According to HSE, Zn<sub>2</sub>ScGa<sub>3</sub>O<sub>8</sub> in R-3m, rhombohedral has a lowest optical phonon at the zone centre (negative if imaginary) of 126.3 cm⁻¹.
At the r²SCAN level, FeNi<sub>2</sub>Ga<sub>3</sub> in P4/mmm, tetragonal shows an energy of formation of -0.2 eV/atom.
According to r²SCAN, NbPdP in Pnma, orthorhombic has a mean interband ε2 from 800 to 2500 nm of 39.
At the optB88-vdW level, TiSiGe in P2/c, monoclinic (-4.5% (010) biaxial strain, out-of-plane dimension fixed) shows a density of states within about 0.4 eV of the Fermi level of 0.366 states/eV per atom.
At the r²SCAN level, MgCuSn<sub>2</sub>P<sub>4</sub> in I-4, tetragonal shows a mean Bader basin volume (Mg) of 6.8 Å³, a mean Bader basin volume (Cu) of 14.7 Å³, a mean Bader basin volume (Sn) of 22.5 Å³ and a mean Bader basin volume (P) of 29.4 Å³.
At the mBJ level, ZnGeO<sub>3</sub> in C2/m, monoclinic (constrained to the ZnSnO<sub>3</sub> lattice) shows a calculated band gap of 2.8 eV.
According to GGA-PBEsol, ScPt<sub>5</sub>As in P4/mmm, tetragonal has an elastic constant C33 of 298.7 GPa, an elastic constant C44 of 83.71 GPa, a Poisson's ratio (Hill average) of 0.331, a longitudinal speed of sound in a polycrystal of 4.462 km/s, a transverse speed of sound in a polycrystal of 2.242 km/s and an elastic Debye temperature of 297.5 K.
According to r²SCAN, Mg<sub>5</sub>Ga<sub>6</sub> in Cmmm, orthorhombic has a plasma frequency of 6.03 eV, a rms Fermi velocity of 10.6 ×10⁵ m/s, a resistivity times mean free path of 15.1 ×10⁻¹⁶ Ω m², a lowest plasma frequency of 3.16 eV, a highest plasma frequency of 8.05 eV and a resistivity times mean free path along best axis of 9.24 ×10⁻¹⁶ Ω m².
At the r²SCAN level, Ca2Rh5Ge4 in Fmmm shows a mean Bader basin volume (Ca) of 14.2 Å³, a mean Bader basin volume (Rh) of 20.7 Å³ and a mean Bader basin volume (Ge) of 16.8 Å³.
According to HISS+SOC, Hg4S3Te in R3m has a volume of 27 Å³/atom.
At the r²SCAN+rVV10 level, Cs<sub>3</sub>YSc<sub>2</sub>Se<sub>6</sub> in C2/m, monoclinic shows a volume of 30 Å³/atom.
At the GGA-PBEsol level, Pd<sub>3</sub>Co<sub>2</sub>In<sub>2</sub> in C2/m, monoclinic (+3% isotropic strain within the (100) plane) shows a spin polarisation near the Fermi level of -56.23 %, a largest spin moment on one atom of 1.632 μB, an energy relative to the unstrained cell of 8.407 meV/atom and a mean in-plane stress, positive in tension of 2.781 GPa.
At the r²SCAN level, BaRh4As2 in P42/mnm shows a field gradient Vzz (As) of 3.33 ×10²¹ V/m², a field gradient's asymmetry (As) of 0.88, a quadrupole coupling size (As) of 25.0 MHz and a highest NQR line (As) of 14.0 MHz.
At the r²SCAN level, Sc<sub>2</sub>WRh<sub>9</sub> in P4/mmm, tetragonal shows a states at the Fermi level of 0.88 per eV per atom.
According to HSE, Ba<sub>4</sub>PtP in P2/m, monoclinic (+1% isotropic strain within the (010) plane) has a calculated band gap of 0.0 eV.
According to r²SCAN+rVV10 shifted to the HSE06 gap, C<sub>13</sub>H<sub>10</sub>N<sub>4</sub> in Cc, monoclinic has an onset of direct absorption at 10 per μm of 2.13 eV.
At the derived from AMSET without the carriers' screening of phonons (r²SCAN's bands fitted to HSE06's, with spin-orbit coupling), and from the phonons' Boltzmann equation (r²SCAN+rVV10) level, YBiSe<sub>3</sub> in R3m, rhombohedral shows a peak figure of merit with holes at 900 K for the lattice scaled from 300 K of 0.416.
At the a dielectric-dependent hybrid with spin–orbit coupling level, the SrSnO<sub>3</sub>/LaScO<sub>3</sub> heterojunction grown on Sr<sub>0.5</sub>Pb<sub>0.5</sub>ZrO<sub>3</sub>(001) shows a hole barrier from the first layer into the second of -0.565 eV, a calculated first layer's gap of 3.970 eV and a calculated second layer's gap of 6.066 eV.
At the DFT-LDA level, RbTiSe2 in C2/c shows a largest spin moment on one atom of 1.116 μB.
According to vdW-DF2, Zr6ZnSb2 in P-62m has an energy of formation of -0.4 eV/atom.
At the r²SCAN+rVV10 with HSE06 band edges level, the Sb(0001)/1L PtTe<sub>2</sub> contact (remark: this method failed a lab check: a barrier's change between two contacts, against spectra) shows an electron barrier of 0.412 eV and a hole barrier of 0.239 eV.
At the GGA-PBEsol level, LaTh<sub>2</sub>Mn<sub>3</sub>C<sub>6</sub> in Amm2, orthorhombic shows a bulk modulus of 165 GPa.
At the r²SCAN level, GdYRu2Si4 in Pm shows a resistivity times mean free path along worst axis of 30.7 ×10⁻¹⁶ Ω m² and a spin polarisation of current of 3 %.
At the r²SCAN level, CrTa<sub>2</sub>Se<sub>4</sub> in C2/m, monoclinic shows a sizes of spin moments (with spin-orbit coupling, Cr) of 3.39 μB.
At the GGA-PBEsol level, YZnPb<sub>2</sub> in P4/nmm, tetragonal shows an energy of formation of -0.3 eV/atom.
At the r²SCAN level, PbSb2O6-type CaSb<sub>2</sub>O<sub>6</sub> in P-31m, trigonal (calculated at 300 K) shows a median speed (heat carriers along the worst direction) of 1.8 km/s and a median lifetime (heat carriers along the worst direction) of 18 ps.
According to r²SCAN, BaRu<sub>2</sub>O<sub>6</sub> in P-31m, trigonal has a largest atomic moment of 1.39 μB, a magnetisation of 0.00 T and a lead of parallel spins over the best other order of -249 meV per magnetic atom.
At the r²SCAN+rVV10 with HSE06 band edges level, substitutional F on the S site in Ge<sub>2</sub>SeS in Pmc2<sub>1</sub>, orthorhombic shows an emission width at 300 K (electron capture at charge 0) of 0.24 eV.
At the HISS level, MoPt<sub>3</sub> in R-3m, rhombohedral shows an elastic Debye temperature of 269.1 K.
According to r²SCAN+U, Sr<sub>3</sub>FeRhO<sub>7</sub> in I4mm, tetragonal has a volume of 13 Å³/atom.
According to r²SCAN, CsCl-type PdBe has an interband ε2 (0.5 eV) of 22, an interband ε2 (0.75 eV) of 24, an interband ε2 (1 eV) of 18, an interband ε2 (1.25 eV) of 13, an interband ε2 (1.5 eV) of 11 and an interband ε2 (2 eV) of 9.2.
According to HSE, Ti4Al3 in P6/mmm (+3% shear strain between [1-100] and [0001]) has a lowest optical phonon at the zone centre (negative if imaginary) of 152.3 cm⁻¹.